Mn2CoGe [Imm2]
functional: r2SCAN+DMFT at 600 K with a fixed double counting, paramagnetic, with an assumed rate for phonons
resistivity at 600 K by DMFT: 166 μΩ cm
paramagnet's Seebeck coefficient at 600 K by DMFT: 0.0 μV/K

TiMn20Si7 [R-3], double counting: fixed, bands: r2scan, kelvin: 600
functional: r2SCAN+DMFT at 600 K with a fixed double counting, paramagnetic, with an assumed rate for phonons
remark: with mostly assumed scattering
resistivity at 600 K by DMFT: 84 μΩ cm

TiRu3O8 [Immm]
functional: r2SCAN+DMFT at 600 K, paramagnetic, with an assumed rate for phonons
resistivity at 600 K by DMFT: 255 μΩ cm

Na3Mn6Ga2As6Te2 [P-3m1], double counting: fixed, bands: r2scan, kelvin: 600
functional: r2SCAN+DMFT at 600 K with a fixed double counting, paramagnetic, with an assumed rate for phonons
resistivity at 600 K by DMFT: 1401 μΩ cm
paramagnet's Seebeck coefficient at 600 K by DMFT: 61 μV/K

MnFe5 [Amm2]
functional: r2SCAN+DMFT at 600 K with a fixed double counting, paramagnetic, with an assumed rate for phonons
resistivity at 600 K by DMFT: 73 μΩ cm
paramagnet's Seebeck coefficient at 600 K by DMFT: -3 μV/K

MnGaGe [P4/nmm]
functional: r2SCAN+DMFT at 600 K with a fixed double counting, paramagnetic, with an assumed rate for phonons
resistivity at 600 K by DMFT: 248 μΩ cm
Seebeck coefficient at 600 K by DMFT: -2.7 μV/K